Simulation summary

[vdW-DF2] CaLaFe4Ge4 (space group P4/mmm) (remark: doubtful: it includes the strain energy of another functional's geometry): formation energy = -0.20 eV per atom
[DFT (r2SCAN)] orthorhombic Pd3S (space group Cmcm): formation energy = -0.27 eV per atom
[rev-vdW-DF2] RbAsCl4 (space group C2) (remark: doubtful: it includes the strain energy of another functional's geometry): formation energy = -1.28 eV per atom
[r2SCAN+rVV10] monoclinic Y4SbPTe2 (space group P2/m): formation energy = -1.65 eV per atom
[PET-MAD-S 1.6 (machine-learned potential)] Zr2ZnGa3 (space group R-3m): formation energy = -0.55 eV per atom
[DFT (PBEsol)] HfPb2GeO8 (space group Cmm2): formation energy = -1.70 eV per atom
[hybrid DFT (HSE06)] monoclinic ordered GeS0.5Te0.5 (space group P21/m): formation energy = -0.09 eV per atom
[DFT (r2SCAN)] monoclinic Ta2Pd4Pt (space group C2/m): formation energy = -0.52 eV per atom
[r2SCAN+U] triclinic Bi8Fe5Cr3O24 (space group P1): formation energy = -1.65 eV per atom
[DFT (r2SCAN)] monoclinic Zn7Se2Te5 (space group C2/m) (remark: doubtful: it includes the strain energy of another functional's geometry): formation energy = -0.34 eV per atom
[hybrid DFT (HSE06)] hexagonal Ba2Rh (space group P63mc): formation energy = -0.25 eV per atom
[SevenNet-l3i5 (machine-learned potential)] tetragonal Cs2HfCl4Br2 (space group I4/mmm): formation energy = -1.98 eV per atom
[r2SCAN+rVV10] triclinic LaW2As5 (space group P-1): formation energy = -0.49 eV per atom
[DFT (r2SCAN)] Mg2Co5B4 (space group Fmmm): formation energy = -0.19 eV per atom
[DFT (r2SCAN)] orthorhombic SmPd2Si (space group Pnma): formation energy = -0.98 eV per atom
[r2SCAN+rVV10] orthorhombic CsNa2TlSiO4 (space group Ima2): formation energy = -2.09 eV per atom
[DFT (r2SCAN)] Co2CrGa (space group Fm-3m): formation energy = -0.06 eV per atom
[DFT (LDA)] tetragonal HfPtCu2 (space group P4/mmm): formation energy = -0.32 eV per atom
[r2SCAN+rVV10] monoclinic C10H12Cl2N2Si (space group C2/c): formation energy = -0.17 eV per atom
[DFT (PBEsol)] BaPdP2 (space group Cmcm): formation energy = -0.87 eV per atom
[DFT (r2SCAN)] orthorhombic La2PtZn (space group Pmmn), no spin: formation energy = -0.77 eV per atom
[r2SCAN+rVV10] trigonal KMgRuCl6 (space group P312): formation energy = -1.61 eV per atom
[r2SCAN+D3(BJ)-ATM] monoclinic AgGaSO5 (space group C2/c) (remark: doubtful: it includes the strain energy of another functional's geometry): formation energy = -1.40 eV per atom
[DFT (r2SCAN)] orthorhombic YAl15N16 (space group Pmm2): formation energy = -1.55 eV per atom
[DFT (r2SCAN)] Ti10Ga6N (space group P-31m): formation energy = -0.70 eV per atom
[PET-OMATPES (a learned potential that was trained on r2SCAN), at its own relaxed structure and not DFT's] rhombohedral InF3 (space group R-3c): formation energy = -2.79 eV per atom; vs measured: formation enthalpy = -1189 kJ/mol
[DFT (r2SCAN)] Sc4Rh2InGa (space group R-3m): formation energy = -0.75 eV per atom
[DFT (r2SCAN)] tetragonal PrCu4Al8 (space group I4/mmm): formation energy = -0.34 eV per atom
[DFT (r2SCAN)] orthorhombic MnRhPtGa (space group Pmmm): formation energy = -0.69 eV per atom
[DFT (r2SCAN)] hexagonal Sc4AuInC2 (space group P-6m2): formation energy = -0.69 eV per atom
[DFT (PBEsol)] Mn2ZnGaGe2 (space group Cmcm): formation energy = -0.12 eV per atom
[hybrid DFT (HSE06)] orthorhombic Ag2CuSn (space group Imm2) (remark: doubtful: it includes the strain energy of another functional's geometry): formation energy = 0.04 eV per atom